With r2SCAN + SOC, we obtain for DyCu4In [F-43m] (remark: The undoped crystal's own electrons and holes change the coefficient by 10 μV/K or more up to 10²¹ per cm³ at 300 K, up to 10²¹ at 600 K and up to 10²¹ at 900 K, and the second set's often at heavier doping and lower temperature too. Those values hang on the overlap, and on giving electrons and holes the same relaxation time. r2SCAN can close a real gap. In the DFT code and without spin-orbit coupling, HSE06 gives these bands no gap) an undoped electrical conductivity over relaxation time at 300 K of 27 ×10¹⁸ per Ω m s, an undoped electrical conductivity over relaxation time at 600 K of 32 ×10¹⁸ per Ω m s and an undoped electrical conductivity over relaxation time at 900 K of 41 ×10¹⁸ per Ω m s. Calculations on pyrochlore Tl2Pt2O7 with r²SCAN yield an optical dielectric constant of 8.63, an ε_ionic of 7.05, a refractive index (RI) of 2.94, a linear birefringence of 0.000, a normal-incidence reflectivity from ε∞ of 0.242 and an electronic polarizability of 22.6 Å³ per formula unit.